Calculated properties

r²SCAN+rVV10 with HSE06 band edges gives Al on Zn's site in SrZn2Sb2 (P-3m1) a (+/0) defect level above the top of the valence band of 0.37 eV and a (+/0) defect level below the bottom of the conduction band of 0.01 eV.

r²SCAN with HSE06 band edges predicts that Cl$_{\mathrm{O}}$ in calcium ferrite-type SrSc$_2$O$_4$ (direct coordinates 0.29 0.25 0.84, Wyckoff symbol 4c) (remark: further charges may be stable) has a (+/0) defect level above the top of the valence band of 4.62 eV and a (+/0) defect level below the bottom of the conduction band of 0.54 eV.

HSE06 predicts that Ru on Nb's site in ferroelectric LiNbO3 (R3c) (remark: further charges may be stable) has a (3+/2+) defect level above the top of the valence band of 0.77 eV, a (3+/2+) defect level below the bottom of the conduction band of 4.35 eV, a (2+/+) defect level above the top of the valence band of 1.10 eV, a (2+/+) defect level below the bottom of the conduction band of 4.02 eV, a (+/0) defect level above the top of the valence band of 1.42 eV and a (+/0) defect level below the bottom of the conduction band of 3.70 eV.

r²SCAN+rVV10 with HSE06 band edges gives V$_{\mathrm{In}}$ in InAlAs$_2$ (R3m) (remark: further charges may be stable) a (3+/+) defect level above the top of the valence band of 0.07 eV, a (3+/+) defect level below the bottom of the conduction band of 1.32 eV, a (+/2−) defect level above the top of the valence band of 0.51 eV, a (+/2−) defect level below the bottom of the conduction band of 0.88 eV, a (2−/3−) defect level above the top of the valence band of 0.80 eV and a (2−/3−) defect level below the bottom of the conduction band of 0.58 eV.

HSE06 gives Zn vacancy in Cd4ZnTe5 (R3m) (remark: further charges may be stable) a (2+/0) defect level above the top of the valence band of 0.16 eV, a (2+/0) defect level below the bottom of the conduction band of 1.41 eV, a (0/2−) defect level above the top of the valence band of 0.56 eV and a (0/2−) defect level below the bottom of the conduction band of 1.01 eV.

r²SCAN with HSE06 band edges gives O$_{\mathrm{N}}$ in Ba$_4$MgSi$_2$N$_6$ (Fddd) (32h position, fractional coordinates 0.09, 0.37, 0.44) (remark: further charges may be stable) a (+/0) defect level above the top of the valence band of 2.53 eV and a (+/0) defect level below the bottom of the conduction band of 0.02 eV.

r²SCAN with HSE06 band edges gives Ga$_{\mathrm{i}}$ in quartz-type GaAsO$_4$ (remark: further charges may be stable) a (3+/2+) defect level above the top of the valence band of 3.02 eV, a (3+/2+) defect level below the bottom of the conduction band of 2.39 eV, a (2+/+) defect level above the top of the valence band of 3.14 eV, a (2+/+) defect level below the bottom of the conduction band of 2.27 eV, a (+/0) defect level above the top of the valence band of 5.25 eV and a (+/0) defect level below the bottom of the conduction band of 0.16 eV.

HSE06 gives Co on Zn's site in petedunnite (CaZnSi2O6) (C2/c) (remark: further charges may be stable) a (+/0) defect level above the top of the valence band of 1.32 eV, a (+/0) defect level below the bottom of the conduction band of 4.86 eV, a (0/−) defect level above the top of the valence band of 5.77 eV and a (0/−) defect level below the bottom of the conduction band of 0.40 eV.